At<sub>6</sub>LaLi<sub>3</sub> (C2/m) by r²SCAN+rVV10 => unit cell volume (20 atoms) 742.8 Å³
AsB (P6<sub>3</sub>mc) by r2SCAN meta-GGA => volume of the unit cell 109.4 Å³, number of atoms in the cell 8
MgO<sub>4</sub>Se (Cmcm) by DFT (PBE) => unit cell volume (24 atoms) 305.5 Å³, volume per atom 12.73 Å³
AuITe (P2<sub>1</sub>/c) by r²SCAN+rVV10 => cell volume V 393.4 Å³, number of formula units Z 4
CsAsO2 (Pbcm) by r2SCAN meta-GGA => volume of the conventional unit cell 363.5 Å³, number of atoms in the cell 16
GeSi3 (P3m1) by DFT (PBEsol) => cell volume V 82.97 Å³, number of atoms in the cell 4
PbZnSnTe3 (Imm2) by DFT (PBEsol) => unit-cell volume (Z = 2) 347.6 Å³
CsRbLi2S2 (P4mm) by r²SCAN+D3(BJ) => unit cell volume 146.0 Å³, number of formula units Z 1
Pb2Er4C (I4/mmm) by r2SCAN meta-GGA => unit cell volume (14 atoms) 356.4 Å³, volume per atom 25.46 Å³
Lu<sub>10</sub>NP (P2/m) by PET-OMAD-S (machine-learned potential) => unit-cell volume 294.1 Å³, number of formula units Z 1
CuLaO<sub>4</sub>Sr (Fmm2) by r2SCAN meta-GGA => conventional cell volume 367.8 Å³, number of atoms in the cell 28, volume per atom 13.14 Å³
Al<sub>2</sub>Ti<sub>3</sub>Zn (Cmmm) by DFT-LDA => unit cell volume 179.7 Å³, number of atoms in the cell 12
BIn<sub>2</sub>O<sub>12</sub>P<sub>3</sub> (P6<sub>3</sub>/m) by vdW-DF2 => unit-cell volume 479.5 Å³, number of atoms in the cell 36
AlInSc (F-43m) by HSE12s => unit cell volume (Z = 4) 275.8 Å³
BaSrCa2Se8 (P422) by r2SCAN meta-GGA => conventional cell volume 325.9 Å³, number of formula units Z 1
NaTe<sub>4</sub>Y<sub>2</sub> (R-3m) by r²SCAN+rVV10 => unit cell volume (hexagonal axes) 687.5 Å³, number of formula units Z 3, volume per atom 32.74 Å³
AuGe<sub>2</sub>In<sub>3</sub>Yb<sub>3</sub> (P-62m) by r2SCAN meta-GGA => unit cell volume 205.2 Å³, number of formula units Z 1, volume per atom 22.80 Å³
Ba<sub>2</sub>IP (R3m) by PET-OMAD-S (machine-learned potential) => unit cell volume (hexagonal axes) 468.3 Å³, number of atoms in the cell 12
As<sub>3</sub>GeHg<sub>2</sub>PSn (P1) by DFT (PBEsol) => volume of the unit cell 206.9 Å³, number of formula units Z 1
tetragonal BaO<sub>4</sub>W by r2SCAN meta-GGA => volume of the conventional unit cell (24 atoms) 404.0 Å³, volume per atom 16.83 Å³
NaSc2TaC2 (P63/mmc) by r2SCAN meta-GGA => volume of the conventional unit cell (Z = 2) 207.4 Å³
Hf<sub>2</sub>S<sub>6</sub>Se<sub>4</sub>Sn<sub>3</sub> (P3m1) by r²SCAN+D3(BJ) => volume of the unit cell (15 atoms) 358.1 Å³
C<sub>17</sub>H<sub>12</sub>ClNO (P-1) by r²SCAN+rVV10 => unit-cell volume 646.4 Å³, number of formula units Z 2
GaMg<sub>5</sub>Rh<sub>6</sub> (Immm) by r2SCAN meta-GGA => conventional cell volume 347.5 Å³, number of formula units Z 2, volume per atom 14.48 Å³
CHf<sub>2</sub>O (R-3m) by DFT (PBE) => unit cell volume (hexagonal axes, 12 atoms) 148.3 Å³
O<sub>8</sub>Sn<sub>3</sub>Sr<sub>2</sub> (C2/m) by HSE06 hybrid DFT => conventional cell volume 387.0 Å³, number of atoms in the cell 26, volume per atom 14.89 Å³
C<sub>2</sub>F<sub>4</sub> (P2<sub>1</sub>/c) by rVV10 (remark: doubtful: two programs disagree under rVV10) => cell volume (12 atoms) 147.1 Å³, volume per atom 12.26 Å³
CuSbSc (R3m) by r2SCAN meta-GGA => cell volume V (hexagonal axes, Z = 6) 359.5 Å³, volume per atom 19.97 Å³
H<sub>6</sub>SnSr (Fm-3m) by DFT (PBEsol) => volume of the unit cell 594.2 Å³, number of atoms in the cell 32
Ga<sub>3</sub>LaZn (P2<sub>1</sub>/m) by DFT (PBEsol) => cell volume V 192.3 Å³, number of formula units Z 2
Fe<sub>8</sub>Hf<sub>2</sub>TaZr (P3m1) by r2SCAN meta-GGA => unit cell volume (Z = 1) 172.7 Å³, volume per atom 14.39 Å³
Sc2O3 (R-3c) by HSE06 hybrid DFT => volume of the unit cell (hexagonal axes, Z = 6) 348.9 Å³